Simulation summary

According to r2SCAN+rVV10, a Pd (110) contact to 1L WSSe (Se side down) has an unrelaxed work of separation W_sep of 1.388 J m-2, a sheet-to-surface distance of 2.313 Å and a contact work function of 4.821 eV. At the DFT (r2SCAN) level, ordered LiBaSr0.5Ca0.5SiN3 (Cc) shows a magnetization M of 0.0 μ_B/atom.